First-principles data

HSE06 predicts that the Se-N pair (Se<sub>S</sub>–N<sub>S</sub>) in 2H-molybdenum disulfide in P6<sub>3</sub>/mmc (remark: shallow levels aren't counted) has a max. stable charge state of 0 e. r2SCAN gives Na2Rh2ZrO6 in C2/m a hole effective mass at 6° from the normal to the bc plane of 5.0 m₀, a m<sub>h</sub>* (∥ b) of 7.4 m₀ and a hole effective mass at 6° from the c axis of 8.8 m₀. r2SCAN gives Rb<sub>3</sub>Sr<sub>2</sub>NpO<sub>6</sub> in C2/m a m(Np) of 1.86 μ_B. r²SCAN with HSE06 band edges gives a S vacancy (V<sub>S</sub>) in Mg<sub>2</sub>SeS in R-3m an unpaired-electron count n<sub>unp</sub> at a net charge of +2 of 0.00, an unpaired-electron count n<sub>unp</sub> at a net charge of +1 of 1 and an unpaired-electron count n<sub>unp</sub> at a net charge of 0 of 0.00. r²SCAN with HSE06 band edges predicts that Sb replacing Sn (Sb<sub>Sn</sub>) in NASICON-type RbSn<sub>2</sub>(PO<sub>4</sub>)<sub>3</sub> (site 6c at 0 0 0.34, in the growth that favours it most) has a defect formation energy of the +1 charge state for E<sub>F</sub> at the valence band edge of -2.96 eV and a defect formation energy of the -1 charge state for E<sub>F</sub> at the valence band edge of 4.80 eV. r2SCAN predicts that Cs<sub>2</sub>K<sub>3</sub>NpO<sub>6</sub> in C2/m has a ΔE(VB1–VB2) of 0.01 eV. r²SCAN+U predicts that Tl<sub>4</sub>MoF<sub>7</sub> in C2/m has a magnitude of m<sub>s</sub>(Mo) with SOC of 1.72 μ_B. r2SCAN gives Sr<sub>2</sub>CaYS<sub>4</sub> in P2/m an ω<sub>p</sub> of 3.45 eV, a square root of the mean-square Fermi velocity of 6.93 ×10⁵ m/s, a bulk resistivity × electron mean free path of 28.8 ×10⁻¹⁶ Ω m², an ω<sub>p</sub>,min of 3.22 eV, a largest intraband plasma frequency of 3.65 eV and a ρ<sub>0λ</sub> along the best axis of 26.5 ×10⁻¹⁶ Ω m². r2SCAN gives Mg<sub>4</sub>In<sub>3</sub>Al in P4/mmm a CIE 1976 lightness of 92, an a* of -2, a CIELAB b* of -5 and a CIELAB chroma C* of 5. r2SCAN predicts that Dy<sub>2</sub>OsGa<sub>3</sub> in P6<sub>3</sub>/mmc has a shear modulus of 69 GPa and a Young's modulus of 173 GPa. r2SCAN predicts that schreibersite (Fe<sub>2</sub>NiP) has a magnetization of 1.26 T and a P(E<sub>F</sub>) of -48 %. r²SCAN and r²SCAN+rVV10 gives LiClO<sub>4</sub>·3H<sub>2</sub>O in P6<sub>3</sub>mc (remark: signs depend on the cell's orientation) a linear electrooptic coefficient r33 (electronic only) of 0.29 pm/V, a linear electrooptic coefficient r13 (electronic only) of -0.22 pm/V and a linear electrooptic coefficient r51 (electronic only) of -0.23 pm/V. r2SCAN predicts that Ga3AlN3P in Ima2 has a crystal density of 4.845 g/cm3, a mean nearest-neighbor separation of 1.993 angstrom, an a-axis lattice constant of 6.674 angstrom, a b of 6.744 angstrom and a unit-cell edge length c of 9.418 angstrom. PBEsol gives Pb<sub>2</sub>Cd<sub>2</sub>S<sub>3</sub>Te in Pm (+4.5% uniaxial strain along [010], other dimensions held) a lowest zone-center optical phonon frequency (negative if imaginary) of 24.94 cm⁻¹, an average ε<sub>∞</sub> of 9.004 and a polarization-averaged long-wavelength refractive index of 3.001. PBE0 gives NaPuCO5 in P63/mmc, #194 (+2.4% biaxial strain in the (11-20) plane) a largest local spin magnetic moment μ<sub>spin</sub> of 2.433 μ_B. r²SCAN, quasi-harmonic to first order predicts that NaSrMg in P3m1 has a direction-averaged linear expansion coefficient α<sub>L</sub>(300 K) computed with the r2SCAN functional of 28.3 ppm/K, a r2SCAN-calculated mean Grüneisen constant at room temperature of 1.20 and a constant-volume thermal pressure coefficient at room temperature from the r2SCAN functional of 1.35 MPa/K.